Calculated properties

DFT-PBEsol run on Nb4CoSi [No. 124], (310)-oriented surface, without spin polarization finished: work function = 4.17 eV
DFT (r2SCAN) run on Co8Ge [I4/mmm], (100) surface, ending in Co2Ge over Co finished: work function = 4.46 eV
DFT (r2SCAN) run on Y11Ni4In9 [No. 65], (110)-oriented surface, YIn-terminated, with YIn and In beneath finished: work function = 3.57 eV
DFT (r2SCAN) run on C15 TaV2 [No. 227], (311)-oriented surface, Ta-terminated, with 3 V beneath finished: work function = 4.01 eV
r2SCAN+SOC run on Ag13In2 [No. 2], (110)-oriented surface, 7.8 Å thick film finished: work function = 4.17 eV
DFT (r2SCAN) run on CaIr2Ge2 [I4/mmm], (001) surface finished: work function = 2.27 eV
r2SCAN+rVV10 run on Sr2N [No. 166], (0001)-oriented surface, Sr-terminated, with N beneath finished: work function = 3.39 eV
DFT (r2SCAN) run on Ga2Hf5N3 [R-3m], (0001) surface, ending in Hf over N and Hf finished: work function = 4.67 eV
DFT (r2SCAN) run on V5SiB2 T2 phase, (001)-oriented surface, Si-terminated, with 2 V beneath finished: work function = 5.03 eV
DFT (r2SCAN) run on Fe4Al3Ge [No. 123], (110)-oriented surface, Fe4Al3Ge-terminated, with Fe4Al3Ge beneath finished: work function = 4.54 eV
DFT (r2SCAN) run on Zr5AlPb2 [I4/mcm], (100) surface, ending in Zr over Pb finished: work function = 4.06 eV
DFT (r2SCAN) run on YAlB4 [P4/mmm], (101) surface finished: work function = 3.48 eV